First-principles data

At the r²SCAN level, CaMg₈Ag₄ (space group I4/mmm, no. 139) shows a shear modulus of 24.7 GPa, a Young's modulus of 64.1 GPa, a Poisson ratio of 0.30, a density of 4.05 g/cm³, a hydrostatic bulk modulus of 52.9 GPa and a universal anisotropy index of 0.85.

According to r²SCAN+rVV10, La₃Se₂S (space group P3̄m1, no. 164) has a states at the Fermi level per eV per atom of its element (La 5d) of 0.85, a states at the Fermi level per eV per atom of its element (La 4f) of 0.22, a states at the Fermi level per eV per atom of its element (Se 4p) of 0.069 and a states at the Fermi level per eV per atom of its element (S 3p) of 0.062.

According to PET-OMAD-S (machine-learned potential), ordered Sn₀.₂₅Si₀.₇₅ (space group Pmmn, no. 59) has a lowest optical phonon at the zone centre (negative if imaginary) of 64.62 cm⁻¹.

Experimentally, Al2CrS4 (spinel, Fd-3m) has a density of 3.19 g/cm³ (X-ray density). At the r²SCAN level, Al₂CrS₄ (space group I4̄, no. 82) shows an energy above hull of 64 meV/atom, a cohesive energy of 4.30 eV/atom and a density of 2.54 g/cm³.

According to r²SCAN, Ba₃Ag₂Au₄ (space group C2/m, no. 12) has a plasma frequency of 3.64 eV, a rms Fermi velocity of 7.05 ×10⁵ m/s, a resistivity times mean free path of 27.0 ×10⁻¹⁶ Ω m², a lowest plasma frequency of 2.82 eV, a highest plasma frequency of 4.08 eV and a resistivity times mean free path along best axis of 22.0 ×10⁻¹⁶ Ω m².

According to r²SCAN with HSE06 band edges, phosphorus on the silicon site in BeSiP₂ (space group I4̄2d, no. 122) has a unpaired electrons (charge +1) of 0.00 and a unpaired electrons (charge 0) of 1.

At the r²SCAN+rVV10 level, RaLa₂Br₈ (space group C2/m, no. 12) shows a nearest neighbours (La–Br) of 3.05 Å and a nearest neighbours (Ra–Br) of 3.36 Å.

At the PET-OMat-S (machine-learned potential) level, Ba2Au2CoO2Se2 (space group I4/mmm) (on the lattice of Ba2Ag2CoO2Se2) shows a lowest optical phonon at the zone centre (negative if imaginary) of -53.36 cm⁻¹.

According to r²SCAN, Si with an a-Ba₂Ta₂O₇ overlayer (remark: a learned potential made the glass; this method failed its lab check) has an insulator density of 6.062 g/cm³ and an insulator's optical permittivity of 3.246.

According to r²SCAN+rVV10, Ir₃Si(101) on top of Y₂Si₂O₇(110) (remark: this method failed a lab check: work of separation) has a work of separation of 1.18 J/m².

According to r²SCAN+rVV10, AgCuInGaTe₄ (space group I4̄, no. 82) has a rms displacement along one axis at 0 K (Ag) of 0.051 Å, a rms displacement along one axis at 0 K (Cu) of 0.054 Å, a rms displacement along one axis at 0 K (In) of 0.043 Å, a rms displacement along one axis at 0 K (Ga) of 0.046 Å and a rms displacement along one axis at 0 K (Te) of 0.041 Å.

At the r²SCAN level, V₉Ga₂Sn (space group Pmmm, no. 47) shows a states at Fermi level with spin-orbit coupling of 0.87 per eV per atom.

According to LDA, Cd6SSe4Te (space group P3m1) has a computed band gap of 0.00 eV.

According to HSE, La₂MnAu₃Ge₄ (space group P4̄m2, no. 115) has a computed band gap of 0.00 eV.

According to r²SCAN, Ca₃ZnAl (space group Cmcm, no. 63) has a unscreened plasma energy of free electrons of 3.89 eV, a least unscreened plasma energy over polarisations of 3.75 eV, a lowest plasmon of 10.96 eV, a plasmonic quality −ε1/ε2 at 633 nm of 1.0, a sunlight absorbed by an opaque piece of 34 % and a daylight through a 10 nm film of 47 %.

At the r²SCAN+rVV10 shifted to the HSE06 gap level, CuPtCl₆ (space group C2/m, no. 12) shows a computed onset above band gap of 0.05 eV, an onset of direct absorption at 10 per μm of 2.29 eV, a direct absorption at 589 nm of 0.25 per μm and an efficiency of an ideal solar cell 0.5 μm thick by direct absorption of 18.7 %.